DFT results

- CdCl2 in Pnnm, orthorhombic: GGA-PBEsol unit cell volume (6 atoms) 146.0 Å³
- Pt3Se2Te4 in Cm, monoclinic: r2SCAN+D3(BJ) unit cell volume (18 atoms) 422.5 Å³
- Al2GaAsSb2 in Imm2, orthorhombic: r²SCAN unit cell volume (Z = 2) 325.2 Å³, volume per atom 27.10 Å³
- Zn2BiSbN4 in I-4m2: GGA-PBEsol unit cell volume 194.8 Å³, number of atoms in the cell 16, volume per atom 12.18 Å³
- AlGaN2 in P3m1, trigonal: r²SCAN unit cell volume (12 atoms) 130.7 Å³
- CoHoC in P42/mmc, tetragonal: r²SCAN unit cell volume (6 atoms) 90.30 Å³
- Cu2AuAsTe4 in I-42m, tetragonal: r²SCAN unit cell volume (Z = 2) 443.8 Å³, volume per atom 27.74 Å³
- YP5 in P21/m, monoclinic: GGA-PBEsol unit cell volume (Z = 2) 234.3 Å³
- Al2BiLaO6 in P4/mmm, tetragonal: PET-OMat-S (machine-learned potential) unit cell volume (10 atoms) 109.6 Å³, volume per atom 10.96 Å³
- Au3NaS2 in R-3m, rhombohedral: r²SCAN unit cell volume (hexagonal axes, Z = 3) 473.0 Å³, volume per atom 26.28 Å³
- VCl3 in R-3c: PET-OMat-S (machine-learned potential) unit cell volume (hexagonal axes, 24 atoms) 522.2 Å³
- EuGa2S2Se2 in Pm: GGA-PBE unit cell volume (14 atoms) 353.9 Å³, volume per atom 25.28 Å³
- CaSr4O5 in I4/m, tetragonal: PBE0 unit cell volume 329.2 Å³, number of atoms in the cell 20
- 1T-HfS2 in P-3m1, trigonal: rev-vdW-DF2 unit cell volume 65.86 Å³, number of formula units Z 1
- GaInPAs in P3m1, trigonal: GGA-PBE unit cell volume 100.4 Å³, number of atoms in the cell 4, volume per atom 25.11 Å³
- CoFe3 in P2/m, monoclinic: BEEF-vdW unit cell volume 46.70 Å³, number of atoms in the cell 4, volume per atom 11.67 Å³